First-principles data

intermetallic W$_5$Ta$_4$Co (P4/mmm) by PBEsol+DMFT => electronic heat capacity coefficient γ 40.38 mJ/(mol K²)
intermetallic CoAg$_4$Cu$_3$ (Pm) by PBEsol+DMFT => electronic heat capacity coefficient γ 50.408 mJ/(mol K²)
VSTe (P3m1) by PBEsol+DMFT => electronic heat capacity coefficient γ 26.157 mJ/(mol K²)
intermetallic HfTiSn (P6$_3$/mmc) by PBEsol+DMFT => electronic heat capacity coefficient γ 2.262 mJ/(mol K²)
intermetallic NiAuSn$_2$ (Pmmn) by PBEsol+DMFT => electronic heat capacity coefficient γ 4.300 mJ/(mol K²)
manganese germanide Mn$_8$Ge (I4/mmm) by PBEsol+DMFT => electronic heat capacity coefficient γ 53.478 mJ/(mol K²)
intermetallic CoGa$_2$ (Fddd) by PBEsol+DMFT => electronic heat capacity coefficient γ 5.019 mJ/(mol K²)
KNiF$_2$Cl$_2$ (P4/mmm), on the lattice of KTiF2Cl2 by PBEsol+DMFT => electronic heat capacity coefficient γ 29.778 mJ/(mol K²)